Simulation summary

Formula  Symmetry  Method  Result
rhombohedral Sr4Te3  R-3m  MS1  unit cell volume (hexagonal axes) 885.1 Å³; number of formula units Z 3; volume per atom 42.15 Å³
V2Ni3Si  P63/mmc  r2SCAN  unit cell volume 140.0 Å³; number of formula units Z 2